Simulation summary

r²SCAN+U run on KNiO2 in No. 122 finished: bulk elastic modulus = 65 GPa